At the PBEsol+DMFT level, CoPd₂PtS₆ (No. 148) (with the lattice vectors of CoPd₂PtSe₆) shows a Sommerfeld parameter γ of 22.30 mJ/(mol K²).
According to r²SCAN, Ba3(CN2)2 (Immm) has a distance to the convex hull of 37 meV per atom, an energy of cohesion of 5.30 eV/atom, a N(EF) of 0.12 per eV per atom, an unrenormalized Sommerfeld coefficient γ0 of 2.52 mJ/(mol K²) and a density ρ of 4.75 g cm⁻³.
According to r²SCAN, CNbTi (No. 156) has a distance to the convex hull of 69 meV per atom, an energy of cohesion of 6.87 eV/atom, a N(EF) of 0.56 per eV per atom, an unrenormalized Sommerfeld coefficient γ0 of 3.93 mJ/(mol K²) and a density ρ of 6.22 g cm⁻³.
According to r²SCAN, Y2Zn6Ge3 (P-62m) has a distance to the convex hull of 12 meV per atom, an energy of cohesion of 3.05 eV/atom, a N(EF) of 0.15 per eV per atom, an unrenormalized Sommerfeld coefficient γ0 of 4.0 mJ/(mol K²) and a density ρ of 6.68 g cm⁻³.
According to r²SCAN, FePd₂ (No. 139) has a distance to the convex hull of 0.0 meV per atom, an energy of cohesion of 4.45 eV/atom, a N(EF) of 0.58 per eV per atom, an unrenormalized Sommerfeld coefficient γ0 of 4.11 mJ/(mol K²) and a density ρ of 10.51 g cm⁻³.
According to PET-OMAD-S (machine-learned potential), O₄VY (No. 125) has a lowest zone-center optical phonon frequency (negative if imaginary) of 121.8 cm⁻¹, an average linear thermal expansion coefficient at 300 K of 6.956 ×10⁻⁶ K⁻¹, an average Grüneisen parameter at 300 K of 1.129, a constant-pressure heat capacity (Cp) at 300 K of 113.16 J/(mol K) and an entropy at 298.15 K of 110.22 J/(mol K). In experiments on O4VY (I41/amd), the linear thermal expansion coefficient is 7.3 10⁻⁶/K and the heat capacity is 104 J/(mol K) (single crystal, 300 K).
At the r²SCAN level, AgMgPdSr (No. 160) shows a distance to the convex hull of 68 meV per atom, an energy of cohesion of 3.05 eV/atom, a N(EF) of 0.37 per eV per atom, an unrenormalized Sommerfeld coefficient γ0 of 3.44 mJ/(mol K²) and a density ρ of 5.50 g cm⁻³.
According to r²SCAN, Dy₇Ir₂Te₂ (No. 44) (remark: 4f levels left out) has a distance to the convex hull of 0.0 meV per atom, a N(EF) of 0.59 per eV per atom, an unrenormalized Sommerfeld coefficient γ0 of 15.3 mJ/(mol K²), a density ρ of 10.09 g cm⁻³ and a formation enthalpy with spin-orbit coupling of -1.055 eV/atom.
At the r2SCAN, harmonic, at constant volume level, Al₄C₅Ta₂ (No. 166) shows a harmonic heat capacity CV at 298 K (r2SCAN) of 186 J/(mol K).
At the r²SCAN level, ordered Mg₀.₇₅Zn₀.₂₅O (No. 123) shows a S_vib(50 K) of 0.6 J/(mol K), a S_vib(100 K) of 4.4 J/(mol K), a S_vib(200 K) of 18.0 J/(mol K), a S_vib(298 K) of 31.6 J/(mol K), a S_vib(600 K) of 61.8 J/(mol K) and a S_vib(1000 K) of 86.0 J/(mol K).
According to r²SCAN, AuLa₂Rh (No. 38) has a distance to the convex hull of 15 meV per atom, an energy of cohesion of 5.02 eV/atom, a N(EF) of 0.60 per eV per atom, an unrenormalized Sommerfeld coefficient γ0 of 5.64 mJ/(mol K²), a density ρ of 9.32 g cm⁻³ and a formation enthalpy with spin-orbit coupling of -0.853 eV/atom.
According to PBEsol+DMFT, MoTe₈VW₂ (No. 156) (biaxially strained by -1.5% in the (0001) plane) has a Sommerfeld parameter γ of 19.61 mJ/(mol K²).